First-principles data

DFT-r2SCAN predicts that PdAs3 in Im-3 has an enthalpy of formation of -0.21 eV/atom.
r2SCAN+rVV10 gives Pb7LaGdTh7Cl48 in P1 an enthalpy of formation of -2.18 eV/atom.
r2SCAN+rVV10 predicts that Ga2SbS4 in I4/m has an enthalpy of formation of -0.56 eV/atom.
DFT-r2SCAN gives La2Co in I4/mcm (NSP calculation) an enthalpy of formation of 0.13 eV/atom.
DFT-HSE06 gives Ta4Al2CN in P-3m1 (remark: doubtful: it includes the strain energy of another functional's geometry) an enthalpy of formation of -0.69 eV/atom.
optB88-vdW predicts that V5Cu in Cmmm has an enthalpy of formation of 0.08 eV/atom.
r2SCAN+rVV10 gives C5H6O6U in P2_1/c an enthalpy of formation of -1.15 eV/atom.
DFT-r2SCAN predicts that braunite Mn7SiO12 has an enthalpy of formation of -2.23 eV/atom. Experiment gives it a formation enthalpy of -4260 kJ/mol (braunite, 298.15 K).